1. tetragonal HgCu$_{8}$ [I4/mmm]: DFT-PBEsol cell volume V (Z = 2) 221.5 Å³, volume per atom 12.31 Å³
2. FeOCl [Pmmn]: PBE0 volume of the conventional unit cell 110.6 Å³, number of atoms in the cell 6, volume per atom 18.44 Å³